DFT results

triclinic Bi6Ti3TeO18 (#1) by r2SCAN with HSE06 band edges -> Fermi-level limit for hole doping measured upward from the top of the valence band 1.84 eV, depth of the n-type pinning level below EC 1.47 eV